rock-salt thorium monophosphide by r²SCAN → unit cell volume (Z = 4) 202.1 Å³
potassium yttrium oxide (KYO₂) (R3̄m, rhombohedral) by r²SCAN → unit cell volume (hexagonal axes, Z = 3) 192.2 Å³
Lu₄Se₃O₄ (Amm2, orthorhombic) by MACE-MPA-0 (machine-learned potential) → unit cell volume 374.1 Å³, number of formula units Z 2, volume per atom 17.00 Å³
Mg3Zn12GeF32 (C2) by r2SCAN+rVV10 → unit cell volume (96 atoms) 1083 Å³
rock-salt NaCl (Fm-3m) by PBE+D3(BJ) → unit cell volume (8 atoms) 176.5 Å³, volume per atom 22.07 Å³
Cr3Si-type triniobium aluminide by GGA-PBEsol → unit cell volume (Z = 2) 135.7 Å³
trilithium niobate (Li₃NbO₄) (P2/c, monoclinic) by r2SCAN+rVV10 → unit cell volume (16 atoms) 146.9 Å³, volume per atom 9.180 Å³
Ra3Ta2O8 (R-3m) by r²SCAN → unit cell volume (hexagonal axes) 723.5 Å³, number of atoms in the cell 39
zinc-blende gallium monophosphide by r²SCAN → unit cell volume 162.3 Å³, number of atoms in the cell 8
strontium metagermanate (SrGeO₃) (R3̄, rhombohedral) by r²SCAN → unit cell volume (hexagonal axes) 382.8 Å³, number of atoms in the cell 30
Ag₂Sm₃Ba₂NaO₁₀ (Amm2, orthorhombic) by r²SCAN → unit cell volume 525.6 Å³, number of formula units Z 2
calcium magnesium telluride (Ca₅MgTe₆) (C2/m, monoclinic) by SevenNet-l3i5 (machine-learned potential) → unit cell volume 763.6 Å³, number of formula units Z 2, volume per atom 31.82 Å³
GeSbS₃ (R3̄, rhombohedral) by r2SCAN+D3(BJ) → unit cell volume (hexagonal axes, 30 atoms) 711.8 Å³
ordered Ta₀.₅Nb₀.₅N (Imm2, orthorhombic) by GGA-PBEsol → unit cell volume 85.19 Å³, number of atoms in the cell 8
intermetallic Zr₈Zn₄InGa₃ (Immm, orthorhombic) by GGA-PBEsol → unit cell volume 587.0 Å³, number of formula units Z 2, volume per atom 18.34 Å³
zirconium titanium nitride (Zr₂TiN₄) (Pbam, orthorhombic) by r²SCAN → unit cell volume 157.9 Å³, number of formula units Z 2
TaYN₂O (Pmc2₁, orthorhombic) by HSE06 → unit cell volume (Z = 2) 129.6 Å³
MgCaAsI (R3̄m, rhombohedral) by PET-OMat-S+D3(BJ) (machine-learned potential) → unit cell volume (hexagonal axes) 687.9 Å³, number of formula units Z 6, volume per atom 28.66 Å³
intermetallic BaAgZnGa₂ (I4̄m2, tetragonal) by HSE06 → unit cell volume (10 atoms) 232.2 Å³
lead silicide (PbSi₇) (R3m, rhombohedral) by PET-OMAD-S (machine-learned potential) → unit cell volume (hexagonal axes) 528.6 Å³, number of formula units Z 3
Na2LiRh3O6 (C2/m) by r2SCAN+D3(BJ)-ATM → unit cell volume (24 atoms) 245.9 Å³
CdPb₂STe₂ (I4/mmm, tetragonal) by SevenNet-0 (machine-learned potential) → unit cell volume (Z = 2) 385.6 Å³
bcc columbium by GFN1-xTB (tight binding) → unit cell volume 38.22 Å³, number of atoms in the cell 2
manganese gallium silicide (Mn₂GaSi) (C2/m, monoclinic) by r²SCAN → unit cell volume 231.5 Å³, number of atoms in the cell 16